Simulation summary

r2SCAN gives monoclinic Au3GeP7 (#11) a cell volume per atom of 18.6 A^3/atom.
r2SCAN with hybrid band edges gives amorphous Ta0.7In0.3O2.2 on GaN (remark: a learned potential made the glass; this method failed a lab check: barrier for electrons) an electron injection barrier of 0.999 eV.
r2SCAN gives trigonal Al4Nb3O14 (#143) a net magnetization of 0.05 μB per atom.
r2SCAN+U predicts that triclinic Fe11MgO18 (#1) has a Fe–O nearest-neighbor distance of 1.88 angstrom and a Mg–O nearest-neighbor distance of 2.00 angstrom.